First-principles data

r²SCAN predicts that CoFe₆ [R3̄m, #166] has a shear modulus of 66 GPa.

r²SCAN gives Cu₃La₂P₄Pd [P4̄m2, #115] a shear modulus of 41.0 GPa, an E of 110 GPa, a Poisson coefficient of 0.34, a volumetric mass density of 6.81 g/cm^3, an incompressibility K of 117 GPa and a universal anisotropic index of 0.63.

r²SCAN gives Cd₂Hf₂N [P3̄m1, #164] a shear modulus of 72 GPa and an E of 180 GPa.

r²SCAN gives Ru₂VZn [P4/mmm, #123] a shear modulus of 94.6 GPa, an E of 251 GPa, a Poisson coefficient of 0.33, a volumetric mass density of 9.94 g/cm^3, an incompressibility K of 237 GPa and a universal anisotropic index of 0.31.

r2SCAN+rVV10 predicts that La2Y2CBi2 [I4/mmm] has a shear modulus of 30.2 GPa, an E of 78.5 GPa, a Poisson coefficient of 0.30, a volumetric mass density of 7.41 g/cm^3, an incompressibility K of 66.0 GPa and a universal anisotropic index of 2.2.

r²SCAN predicts that Li₅Na₂Sn₄ [R3̄m, #166] has a shear modulus of 11.5 GPa, an E of 30.0 GPa, a Poisson coefficient of 0.30, a volumetric mass density of 3.61 g/cm^3, an incompressibility K of 24.9 GPa and a universal anisotropic index of 2.4.

r2SCAN+U predicts that Hg4Ti6Ta4O25 [P-1] has a shear modulus of 44 GPa and an E of 114 GPa.

r²SCAN predicts that Mg₃Pd₂Si [C2/m, #12] has a shear modulus of 22.9 GPa, an E of 62.3 GPa, a Poisson coefficient of 0.36, a volumetric mass density of 4.94 g/cm^3, an incompressibility K of 70.1 GPa and a universal anisotropic index of 3.1.

r²SCAN gives O₁₂Sc₆Te [R3̄, #148] a shear modulus of 85.0 GPa, an E of 220 GPa, a Poisson coefficient of 0.29, a volumetric mass density of 4.53 g/cm^3, an incompressibility K of 178 GPa and a universal anisotropic index of 0.50.

r2SCAN+U predicts that FSeSr [C2/m, #12] has a shear modulus of 23 GPa and an E of 58 GPa.

r²SCAN predicts that Ce₄O₅ [I4/m, #87] has a shear modulus of 46 GPa and an E of 120 GPa.

r2SCAN+rVV10 predicts that CdS2O3·2H2O [P21/c] has a shear modulus of 13.7 GPa, an E of 36.2 GPa, a Poisson coefficient of 0.32, a volumetric mass density of 3.18 g/cm^3, an incompressibility K of 33.6 GPa and a universal anisotropic index of 1.2.

r2SCAN+rVV10 gives Bi₅Cu₂Rb₃S₁₀ [Pnnm, #58] a shear modulus of 21.3 GPa, an E of 53.9 GPa, a Poisson coefficient of 0.26, a volumetric mass density of 5.56 g/cm^3, an incompressibility K of 37.4 GPa and a universal anisotropic index of 0.35.

r²SCAN gives GaTaO4 [Pna21] a shear modulus of 86.5 GPa, an E of 229 GPa, a Poisson coefficient of 0.32, a volumetric mass density of 8.18 g/cm^3, an incompressibility K of 213 GPa and a universal anisotropic index of 0.15.

r²SCAN predicts that Be₂GeP₄Si [I4̄, #82] has a shear modulus of 73.5 GPa, an E of 175 GPa, a Poisson coefficient of 0.19, a volumetric mass density of 2.95 g/cm^3, an incompressibility K of 95.3 GPa and a universal anisotropic index of 0.26.

r²SCAN gives SrPdAgGa2 [P4/nmm] a shear modulus of 18.6 GPa, an E of 51.1 GPa, a Poisson coefficient of 0.37, a volumetric mass density of 6.99 g/cm^3, an incompressibility K of 66.3 GPa and a universal anisotropic index of 1.4.

r²SCAN gives AlSnSrZn₂ [I4mm, #107] a shear modulus of 29.5 GPa, an E of 75.1 GPa, a Poisson coefficient of 0.27, a volumetric mass density of 5.37 g/cm^3, an incompressibility K of 54.8 GPa and a universal anisotropic index of 0.13.

r²SCAN gives Ge₃Rh₆SiSr [P6̄m2, #187] a shear modulus of 85.6 GPa, an E of 222 GPa, a Poisson coefficient of 0.30, a volumetric mass density of 9.30 g/cm^3, an incompressibility K of 184 GPa and a universal anisotropic index of 0.18.

r²SCAN gives BO₄Tc [I4₁/amd, #141] a shear modulus of 105 GPa and an E of 276 GPa.

r2SCAN+rVV10 predicts that NpO₂F₂ (neptunyl(VI) fluoride) [R3̄m, #166] has a shear modulus of 19.6 GPa, an E of 51.1 GPa, a Poisson coefficient of 0.30, a volumetric mass density of 6.74 g/cm^3, an incompressibility K of 17.2 GPa and a universal anisotropic index of 6.1. Measurements on it find a density of 6.41 g/cm³ (rhombohedral).

r²SCAN gives BGeO₂ [C2, #5] a shear modulus of 25 GPa and an E of 64 GPa.

r²SCAN predicts that CoCu₂Sc₄Zn [R3̄m, #166] has a shear modulus of 48.5 GPa, an E of 123 GPa, a Poisson coefficient of 0.27, a volumetric mass density of 5.26 g/cm^3, an incompressibility K of 89.8 GPa and a universal anisotropic index of 0.20.

r2SCAN+rVV10 gives Pb₄Sn₁₁Te₁₆V [Cm, #8] a shear modulus of 24 GPa and an E of 59 GPa.

r²SCAN predicts that Sc2RuZnC [P4/mmm] has a shear modulus of 81.8 GPa, an E of 205 GPa, a Poisson coefficient of 0.25, a volumetric mass density of 5.61 g/cm^3, an incompressibility K of 132 GPa and a universal anisotropic index of 1.3.

r²SCAN gives CaO₉Ti₄ [P4/n, #85] a shear modulus of 45.3 GPa, an E of 99.6 GPa, a Poisson coefficient of 0.10, a volumetric mass density of 3.66 g/cm^3, an incompressibility K of 31.6 GPa and a universal anisotropic index of 2.9.

r²SCAN predicts that Mo₂N₃Ti₂ [I4/mmm, #139] has a shear modulus of 178 GPa and an E of 445 GPa.

r²SCAN gives D019 Ir₃W a shear modulus of 209 GPa and an E of 531 GPa.

r2SCAN+U predicts that BiMnNbO5 [P-1] has a shear modulus of 26.6 GPa, an E of 67.7 GPa, a Poisson coefficient of 0.27, a volumetric mass density of 5.94 g/cm^3, an incompressibility K of 45.8 GPa and a universal anisotropic index of 2.2.

r2SCAN+rVV10 gives La₂Se₅Zr [Pnma, #62] a shear modulus of 35.2 GPa, an E of 90.8 GPa, a Poisson coefficient of 0.29, a volumetric mass density of 6.39 g/cm^3, an incompressibility K of 68.0 GPa and a universal anisotropic index of 0.66.

r²SCAN gives GeNTa₃ [Cmcm, #63] a shear modulus of 105 GPa, an E of 276 GPa, a Poisson coefficient of 0.32, a volumetric mass density of 14.7 g/cm^3, an incompressibility K of 246 GPa and a universal anisotropic index of 0.42.

r²SCAN predicts that Pt2Ga3 [P-3m1] has a shear modulus of 45.6 GPa, an E of 124 GPa, a Poisson coefficient of 0.36, a volumetric mass density of 12.2 g/cm^3, an incompressibility K of 151 GPa and a universal anisotropic index of 0.09.

r²SCAN predicts that Au₄Ba₃Pd₂ [C2/m, #12] has a shear modulus of 18.3 GPa, an E of 49.3 GPa, a Poisson coefficient of 0.35, a volumetric mass density of 9.43 g/cm^3, an incompressibility K of 49.9 GPa and a universal anisotropic index of 0.56.